DFT results

| compound | space group | case | method | remark | result |
|---|---|---|---|---|---|
| LiGeBO$_4$ | I-4 | F substituting for O (FO), in the growth regime where the defect forms most readily | r2SCAN with HSE06 band edges | further charges may be stable | ΔE$_f$(q = +1) with the Fermi energy at the VBM -2.25 eV; ΔE$_f$(q = 0) with the Fermi energy at the VBM 2.56 eV; ΔE$_f$(q = -1) with the Fermi energy at the VBM 7.28 eV |
| Sr5As3H | P63/mcm | - | r2SCAN+rVV10 | - | Sr–H nearest-neighbor distance 2.84 angstrom; Sr–As nearest-neighbor distance 3.07 angstrom |
| Ag2Au6Sb | Cmmm | - | DFT (r2SCAN) | - | mean Bader charge on silver atoms 0.28 e; mean Bader charge on gold atoms -0.17 e; mean Bader charge on antimony atoms 0.48 e |
| Ta3V2CN4 | P-6m2 | - | DFT (PBEsol) | without LO-TO splitting | highest Γ-point phonon frequency 683 1/cm |
| Na$_2$Fe$_2$OSe$_2$ | I4/mmm | (100)-oriented surface, 10.0 Å slab | DFT (PBEsol) | - | magnetic moment 1.12 Bohr magnetons per atom |
| RhSi$_4$ | P3$_1$21 | - | DFT (r2SCAN) | - | mean Bader charge on rhodium atoms -1.32 e; mean Bader charge on silicon atoms 0.33 e |
| La$_4$MgFe | Immm | - | DFT (r2SCAN) | - | La 5d PDOS at E$_F$ (states/eV/La atom) 1.05; La 4f PDOS at E$_F$ (states/eV/La atom) 0.10; Fe 3d PDOS at E$_F$ (states/eV/Fe atom) 0.66 |
| dizirconium silicide (Zr$_2$Si) | I4/mcm | Sn substituting for Si (SnSi), 1 of 8 replaced | DFT (r2SCAN) | - | DOS within ~0.4 eV of E$_F$ 0.533 states/eV per atom |
| MnCr3P6Te2O24 | P1 | - | r2SCAN+U | - | effective mass of holes at an angle of 3° to [01−1] 11 m_e; effective mass of holes at an angle of 10° to [111] 42 m_e |
| NbVI6 | P-31m | - | r2SCAN+SOC | - | magnetic moment 0.25 Bohr magnetons per atom |
| LiSmGe | P-62m | - | DFT (r2SCAN) | metallic, and in good metals electrons carry most of the heat | Pugh's ratio B/G 1.33; longitudinal elastic wave velocity (v$_l$) 4.55 km s⁻¹; transverse speed of sound 2.79 km s⁻¹; average sound velocity 3.08 km s⁻¹; Debye temperature 329 K; lower limit of lattice thermal conductivity 0.73 W m-1 K-1 |
| LaAsTe | Pnma | - | r2SCAN+rVV10 | - | a-axis hole mass m$_h$,a 0.27 m_e; hole effective mass along the b axis 0.34 m_e; hole effective mass along the c axis 1.4 m_e |
| amorphous Ge$_{11}$As$_{19}$Se$_{19.6}$S$_{50.4}$ | - | - | a learned potential | - | density 3.022 g/cm^3; atomic density (N) 33.793 atoms/nm³; mean coordination number 2.411 |
| LaAg$_2$Pt$_3$ | Cmmm | - | MACE-MPA-0 (machine-learned potential) | - | min. optical phonon freq. at Γ (imag. as negative) 28.98 1/cm |
| C$_{40}$H$_{26}$K$_2$O$_8$ | C2/c | - | r2SCAN+rVV10 | - | atomic volume 9.3 Å^3/atom |
| SrMnFeP2 | I-4m2 | - | DFT (r2SCAN) | - | on-site magnetic moment m_Mn 3.35 Bohr magnetons; on-site magnetic moment m_Fe -2.51 Bohr magnetons; on-site magnetic moment m_P -0.04 Bohr magnetons |